3R-MoSeS [R3m] / r²SCAN / Frohlich mass (hole) 0.82 m_e / Frohlich mass (electron) 0.65 m_e
MgInF5 [C2/c] / r²SCAN / Frohlich mass (hole) 4.6 m_e / Frohlich mass (electron) 0.58 m_e
Mg3Nb6O11 [P-3m1] / r²SCAN (remark: By 300 K the gap moves by over half of itself, which is too much for a theory of second order) / Frohlich mass (hole) 1.9 m_e / Frohlich mass (electron) 1.3 m_e
chalcopyrite AgAlSe2 [I-42d] / r²SCAN / Frohlich mass (hole) 0.80 m_e / Frohlich mass (electron) 0.16 m_e